According to r²SCAN, Ir substituting for Ru in V2MoRu (P4/mmm) (1 in 8) has an average DOS within approximately ±0.4 eV of the Fermi level of 0.660 states/eV per atom.